Calculated properties

Within HSE06, orthorhombic CsBa2Br5 [Cmcm] is found to have a theoretical band gap of 5.70 eV.
Within HSE06, monoclinic C4H4N6S2 [C2/c] is found to have a theoretical band gap of 4.72 eV.
Within HSE06, triclinic InNb3O8 [P-1] is found to have a theoretical band gap of 1.74 eV.
Within r²SCAN+U, trigonal Ba3Ti2TaO9 [P-3m1] is found to have a theoretical band gap of 0.00 eV.